## RbKCu2Se2 (P-3m1)
DFT (LDA) results
E_form: -0.67 eV per atom

## Chevrel-phase Mo3Te4
DFT (r2SCAN) results
E_form: -0.31 eV per atom

## VIrCoSn (F-43m)
RPA@PBEsol results
remark: doubtful: it includes the strain energy of another functional's geometry
E_form: -0.20 eV per atom

## C3H4EuN4O3 (P2_1/c)
r2SCAN+rVV10 results
E_form: -0.89 eV per atom

## Sr2ScSbO6 (P21/c)
r2SCAN+rVV10 results
E_form: -3.04 eV per atom

## BiSc4Te3 (P-3m1)
r2SCAN+rVV10 results
E_form: -1.23 eV per atom

## Sn2TeSe2 (Immm)
r2SCAN+rVV10 results
E_form: -0.30 eV per atom

## Ca2PtZn2 (C2/c)
DFT (r2SCAN) results
E_form: -0.60 eV per atom

## Mg6VO8 (Fm-3m)
hybrid DFT (HSE06) results
E_form: -2.76 eV per atom

## CsKGeSe2S (C2/m)
r2SCAN+rVV10 results
E_form: -1.07 eV per atom

## Co2NbSi2 (I4/mmm)
MS2 results
remark: doubtful: it includes the strain energy of another functional's geometry
E_form: -0.47 eV per atom

## Ba2YGaTe5 (Cmc2_1)
DFT (r2SCAN) results
E_form: -1.54 eV per atom

## LiNpSb2 (P4/nmm)
DFT (r2SCAN) results
E_form: -0.82 eV per atom

## U2Os2Zn (Immm)
DFT (r2SCAN) results
E_form: -0.20 eV per atom

## SnSi5N8 (F-43m)
DFT (PBEsol) results
E_form: -0.91 eV per atom

## Ti2AuZn (P4/mmm)
DFT (r2SCAN) results
E_form: -0.38 eV per atom